Computed values

amorphous Te$_{75}$As$_{14}$Sn$_{11}$ was studied in r2SCAN+rVV10 (remark: a learned potential made the glass), where its S$_{vib}$(300 K) equals 6.05 k_B per atom and its zero-point vibrational energy (ZPVE) equals 17.4 meV atom⁻¹.

amorphous B$_{0.58}$N$_{0.29}$C$_{0.08}$H$_{0.05}$ (ρ = 2.771 g/cm³) was studied in r2SCAN+rVV10 (remark: a learned potential made the glass), where its S$_{vib}$(300 K) equals 0.687 k_B per atom and its zero-point vibrational energy (ZPVE) equals 149 meV atom⁻¹.

Within r2SCAN+rVV10, amorphous LaO$_x$N$_y$ (N/(N+O) = 0.13) (remark: a learned potential made the glass) is found to have a S$_{vib}$(300 K) of 3.36 k_B per atom and a zero-point vibrational energy (ZPVE) of 45.6 meV atom⁻¹.

amorphous In$_2$O$_3$-GeO$_2$ (26.1 mol% GeO$_2$, balance In$_2$O$_3$) was studied in r2SCAN+rVV10 (remark: a learned potential made the glass), where its S$_{vib}$(300 K) equals 2.63 k_B per atom and its zero-point vibrational energy (ZPVE) equals 63.1 meV atom⁻¹.

amorphous Fe66Si20B14 was studied in r2SCAN (remark: a learned potential made the glass), where its S$_{vib}$(300 K) equals 2.95 k_B per atom and its zero-point vibrational energy (ZPVE) equals 49.6 meV atom⁻¹.

amorphous ZrO$_2$-Al$_2$O$_3$-Ta$_2$O$_5$ (24.8 mol% Al$_2$O$_3$ and 21.2 mol% Ta$_2$O$_5$, balance ZrO$_2$) was studied in r2SCAN+rVV10 (remark: a learned potential made the glass), where its S$_{vib}$(300 K) equals 2.10 k_B per atom and its zero-point vibrational energy (ZPVE) equals 76.5 meV atom⁻¹.

Within r2SCAN+rVV10, amorphous SnO$_2$-In$_2$O$_3$-Al$_2$O$_3$-ZnO (24.5 mol% ZnO, 19 mol% In$_2$O$_3$ and 17 mol% Al$_2$O$_3$, balance SnO$_2$) (remark: a learned potential made the glass) is found to have a S$_{vib}$(300 K) of 2.35 k_B per atom and a zero-point vibrational energy (ZPVE) of 70.1 meV atom⁻¹.

Within r2SCAN+rVV10, amorphous In$_2$O$_3$-GeO$_2$-SnO$_2$ (37.1 mol% GeO$_2$ and 20 mol% SnO$_2$, balance In$_2$O$_3$) (remark: a learned potential made the glass) is found to have a S$_{vib}$(300 K) of 2.50 k_B per atom and a zero-point vibrational energy (ZPVE) of 67.1 meV atom⁻¹.

amorphous Al$_2$O$_3$/B$_2$O$_3$-doped SiO$_2$ (7.2 mol% Al$_2$O$_3$ and 3.3 mol% B$_2$O$_3$) was studied in r2SCAN+rVV10 (remark: a learned potential made the glass), where its S$_{vib}$(300 K) equals 1.71 k_B per atom and its zero-point vibrational energy (ZPVE) equals 105 meV atom⁻¹.

Within r2SCAN+rVV10, amorphous Ge46Te54 oxide (remark: a learned potential made the glass) is found to have a S$_{vib}$(300 K) of 2.60 k_B per atom and a zero-point vibrational energy (ZPVE) of 69.6 meV atom⁻¹.

Within r2SCAN+rVV10, amorphous Zr$_{0.36}$Si$_{0.35}$Hf$_{0.23}$Ti$_{0.06}$O$_2$ (remark: a learned potential made the glass) is found to have a S$_{vib}$(300 K) of 2.10 k_B per atom and a zero-point vibrational energy (ZPVE) of 81.0 meV atom⁻¹.

Within r2SCAN+rVV10, amorphous Sn57Al35Zn8 oxide (remark: a learned potential made the glass) is found to have a S$_{vib}$(300 K) of 2.09 k_B per atom and a zero-point vibrational energy (ZPVE) of 75.4 meV atom⁻¹.

Within r2SCAN+rVV10, amorphous Te$_{59}$Ga$_{30}$Si$_{11}$ (remark: a learned potential made the glass) is found to have a S$_{vib}$(300 K) of 5.09 k_B per atom and a zero-point vibrational energy (ZPVE) of 25.7 meV atom⁻¹.

amorphous Si$_{62}$H$_{24}$N$_7$O$_7$ (ρ = 2.322 g/cm³) was studied in r2SCAN+rVV10 (remark: a learned potential made the glass), where its S$_{vib}$(300 K) equals 1.80 k_B per atom and its zero-point vibrational energy (ZPVE) equals 109 meV atom⁻¹.

amorphous Sb27Ga17Ge6Te50 was studied in r2SCAN+rVV10 (remark: a learned potential made the glass), where its S$_{vib}$(300 K) equals 5.60 k_B per atom and its zero-point vibrational energy (ZPVE) equals 20.0 meV atom⁻¹.

amorphous Fe$_{67}$Ti$_{19}$Zr$_{14}$ was studied in r2SCAN (remark: a learned potential made the glass; some cells are partly ordered), where its S$_{vib}$(300 K) equals 3.78 k_B per atom and its zero-point vibrational energy (ZPVE) equals 33.8 meV atom⁻¹.

Within r2SCAN, amorphous Fe$_{72}$B$_{15}$W$_{13}$ (remark: a learned potential made the glass) is found to have a S$_{vib}$(300 K) of 3.33 k_B per atom and a zero-point vibrational energy (ZPVE) of 43.9 meV atom⁻¹.

amorphous Al$_2$O$_3$-doped SiO$_2$ (23.5 mol% Al$_2$O$_3$) was studied in r2SCAN+rVV10 (remark: a learned potential made the glass), where its S$_{vib}$(300 K) equals 1.72 k_B per atom and its zero-point vibrational energy (ZPVE) equals 99.7 meV atom⁻¹.

Within r2SCAN+rVV10, amorphous Al$_{0.82}$Si$_{0.18}$O$_x$N$_y$ (N/(N+O) = 0.5) (remark: a learned potential made the glass) is found to have a S$_{vib}$(300 K) of 1.46 k_B per atom and a zero-point vibrational energy (ZPVE) of 96.1 meV atom⁻¹.

amorphous Si$_{0.69}$Al$_{0.2}$Zr$_{0.11}$O$_x$N$_y$ (N/(N+O) = 0.31) was studied in r2SCAN+rVV10 (remark: a learned potential made the glass), where its S$_{vib}$(300 K) equals 1.59 k_B per atom and its zero-point vibrational energy (ZPVE) equals 100 meV atom⁻¹.

amorphous Hf48Y33Si19 oxide was studied in r2SCAN+rVV10 (remark: a learned potential made the glass), where its S$_{vib}$(300 K) equals 2.35 k_B per atom and its zero-point vibrational energy (ZPVE) equals 72.1 meV atom⁻¹.

amorphous Ge37Se49Te14 was studied in r2SCAN+rVV10 (remark: a learned potential made the glass), where its S$_{vib}$(300 K) equals 4.93 k_B per atom and its zero-point vibrational energy (ZPVE) equals 26.6 meV atom⁻¹.

amorphous H50B20N18C12 at 2.376 g/cm³ was studied in r2SCAN+rVV10 (remark: a learned potential made the glass; the glass is under strong stress), where its S$_{vib}$(300 K) equals 0.470 k_B per atom and its zero-point vibrational energy (ZPVE) equals 243 meV atom⁻¹.

Within r2SCAN, amorphous Co$_{58}$B$_{28}$W$_9$Ta$_5$ (remark: a learned potential made the glass) is found to have a S$_{vib}$(300 K) of 2.91 k_B per atom and a zero-point vibrational energy (ZPVE) of 53.2 meV atom⁻¹.